orthorhombic In4BaO7 [Pmmn, No. 59]; DFT (r2SCAN); average volume per atom 16.0 Å^3/atom
triclinic C18H11ClN3O4Re [P-1, No. 2]; r²SCAN+rVV10; average volume per atom 11.2 Å^3/atom